DFT results

| Crystal | Space group | Functional | Result |
|---|---|---|---|
| Ni$_3$InGe$_2$ | P6/mmm | r2SCAN meta-GGA | principal EFG component V$_{zz}$ at the Ni site 3.11 ×10²¹ V/m²; Ni quadrupolar asymmetry parameter η$_Q$ 0.15; absolute value of eQV_zz/h at the nickel nucleus 12.2 MHz; highest nuclear quadrupole resonance frequency of nickel 6.11 MHz; principal EFG component V$_{zz}$ at the In site 38.8 ×10²¹ V/m²; In quadrupolar asymmetry parameter η$_Q$ 0.00 |
| ErRhSi | Pnma | r2SCAN meta-GGA | principal EFG component V$_{zz}$ at the Rh site 5.08 ×10²¹ V/m²; Rh quadrupolar asymmetry parameter η$_Q$ 0.46; principal EFG component V$_{zz}$ at the Si site 1.66 ×10²¹ V/m²; Si quadrupolar asymmetry parameter η$_Q$ 0.12 |
| Hf2VPt9 | P4/mmm | r2SCAN meta-GGA | principal EFG component V$_{zz}$ at the V site 0.79 ×10²¹ V/m²; V quadrupolar asymmetry parameter η$_Q$ 0.00; absolute value of eQV_zz/h at the vanadium nucleus 0.995 MHz; highest nuclear quadrupole resonance frequency of vanadium 0.213 MHz |
| AcSc(PO$_4$)$_2$ | P$\bar{3}$m1 | r2SCAN meta-GGA | principal EFG component V$_{zz}$ at the Sc site -2.67 ×10²¹ V/m²; Sc quadrupolar asymmetry parameter η$_Q$ 0.00; absolute value of eQV_zz/h at the scandium nucleus 14.2 MHz; highest nuclear quadrupole resonance frequency of scandium 3.05 MHz; principal EFG component V$_{zz}$ at the Ac site -37.2 ×10²¹ V/m²; Ac quadrupolar asymmetry parameter η$_Q$ 0.00 |
| Fe$_4$CoPtSi$_2$ | P$\bar{4}$m2 | r2SCAN meta-GGA | principal EFG component V$_{zz}$ at the Co site -1.09 ×10²¹ V/m²; Co quadrupolar asymmetry parameter η$_Q$ 0.00; absolute value of eQV_zz/h at the cobalt nucleus 11.1 MHz; highest nuclear quadrupole resonance frequency of cobalt 2.37 MHz |
| UAsTe | I4/mmm | r2SCAN meta-GGA | principal EFG component V$_{zz}$ at the As site -29.0 ×10²¹ V/m²; As quadrupolar asymmetry parameter η$_Q$ 0.66; absolute value of eQV_zz/h at the arsenic nucleus 218 MHz; highest nuclear quadrupole resonance frequency of arsenic 117 MHz; principal EFG component V$_{zz}$ at the Te site -3.65 ×10²¹ V/m²; Te quadrupolar asymmetry parameter η$_Q$ 0.18 |
| K₂Sc₂USe₆ | C2/m | r2SCAN+rVV10 | principal EFG component V$_{zz}$ at the K site -1.63 ×10²¹ V/m²; K quadrupolar asymmetry parameter η$_Q$ 0.06; absolute value of eQV_zz/h at the potassium nucleus 2.38 MHz; highest nuclear quadrupole resonance frequency of potassium 1.19 MHz; principal EFG component V$_{zz}$ at the Sc site 0.124 ×10²¹ V/m²; Sc quadrupolar asymmetry parameter η$_Q$ 0.72 |
| Ba$_2$Pt$_3$ | Cmce | r2SCAN meta-GGA | principal EFG component V$_{zz}$ at the Ba site -8.86 ×10²¹ V/m²; Ba quadrupolar asymmetry parameter η$_Q$ 0.56; absolute value of eQV_zz/h at the barium nucleus 50.6 MHz; highest nuclear quadrupole resonance frequency of barium 26.6 MHz |